Calculated properties

tetragonal Au2Ga2Sn in I4/mmm was studied in r²SCAN, where its conventional cell volume equals 196.9 Å³ and its number of atoms in the cell equals 10.

tetragonal Hf2CN in P4/mmm was studied in AM05, where its conventional cell volume equals 47.19 Å³, its number of formula units Z equals 1 and its volume per atom equals 11.80 Å³.